Simulation summary

With r2SCAN meta-GGA, we obtain for NaCl-type scandium monoselenide a r2SCAN superconducting gap anisotropy on the Fermi surface of 62 %, a clean-limit coherence length (r2SCAN) of 31 nm, a r2SCAN London penetration depth λL in the clean limit of 51 nm and a logarithmic average phonon frequency ω_log in r2SCAN of 8.0 meV.

With r2SCAN meta-GGA, we obtain for La1 O3 Pd1 [Pnma, No. 62] a r2SCAN superconducting gap anisotropy on the Fermi surface of 56 %, a clean-limit coherence length (r2SCAN) of 30 nm, a r2SCAN London penetration depth λL in the clean limit of 83 nm, a r2SCAN-calculated λ × mean-squared phonon energy of 765 meV², a logarithmic average phonon frequency ω_log in r2SCAN of 14.3 meV and a thermodynamic critical field Hc at 0 K of 100 mT.